Calculated properties

## RbSiF5 (P21)
r2SCAN+rVV10 results
unit cell volume: 388.1 Å³
number of formula units Z: 4

## zinc-blende ZnSe (F-43m)
PBEsol results
unit cell volume: 178.5 Å³
number of formula units Z: 4
volume per atom: 22.31 Å³

## Ti3HfC4 (R-3m)
r²SCAN results
unit cell volume (hexagonal axes, 24 atoms): 257.8 Å³

## Sn3Si (P-4m2)
PET-MAD-S 1.6 (machine-learned potential) results
unit cell volume: 124.9 Å³
number of formula units Z: 1

## AuLaPH (P3m1)
PET-OMat-S+D3(BJ) (machine-learned potential) results
unit cell volume: 68.51 Å³
number of atoms in the cell: 4

## MoNbTi (I4mm)
r²SCAN results
unit cell volume: 100.2 Å³
number of atoms in the cell: 6

## VMo3Se8 (Pmm2)
GFN1-xTB (tight binding) results
remark: doubtful: it relaxed to a cell whose proportions differ from the given one's by over 8%
unit cell volume (Z = 1): 228.3 Å³
volume per atom: 19.02 Å³

## GaAl2BAs4 (Pmm2)
r²SCAN results
unit cell volume: 163.1 Å³
number of formula units Z: 1

## LiBrF2 (C2)
r²SCAN results
unit cell volume: 128.1 Å³
number of atoms in the cell: 8
volume per atom: 16.01 Å³

## SnSi3Ge4 (P3m1)
PET-MAD-S 1.6 (machine-learned potential) results
unit cell volume: 369.9 Å³
number of formula units Z: 2

## PbSnGaIn9 (Pmm2)
PBEsol results
unit cell volume (Z = 1): 306.6 Å³

## PtSn3Zr2Se6Te6 (Cm)
r2SCAN+D3(BJ) results
unit cell volume: 998.3 Å³
number of formula units Z: 2
volume per atom: 27.73 Å³

## GeWO4 (C2/c)
r2SCAN+U results
unit cell volume (Z = 4): 305.5 Å³
volume per atom: 12.73 Å³

## BiZnCsF6 (P312)
PBEsol results
unit cell volume (9 atoms): 186.8 Å³

## TlNaS (P3m1)
MACE-MPA-0 (machine-learned potential) results
unit cell volume (3 atoms): 86.01 Å³
volume per atom: 28.67 Å³

## Sc3Pd2In3 (P-62m)
r²SCAN results
unit cell volume: 162.4 Å³
number of formula units Z: 1

## Sn3Zn14Mg4PbTe2O32 (C2)
HSE06 results
unit cell volume (Z = 2): 1282 Å³

## Al2CoCu (I4/mmm)
PET-OMat-S (machine-learned potential) results
unit cell volume (Z = 4): 198.3 Å³
volume per atom: 12.39 Å³

## cubic BAs (F-43m)
PBE+D3(BJ) results
unit cell volume (8 atoms): 108.7 Å³

## CuCdVO4 (Cmcm)
r²SCAN results
unit cell volume: 349.4 Å³
number of formula units Z: 4

## AlInS2 (R3m)
TPSSh results
unit cell volume (hexagonal axes, 12 atoms): 240.0 Å³
volume per atom: 20.00 Å³

## InSiS3 (P-31m)
HSE06+D3 results
unit cell volume: 222.5 Å³
number of formula units Z: 2

## Zr4Zn3 (I4/mmm)
r²SCAN results
unit cell volume (Z = 2): 271.0 Å³
volume per atom: 19.36 Å³

## 3R beta-CuCNS
WC results
unit cell volume (hexagonal axes, 12 atoms): 204.0 Å³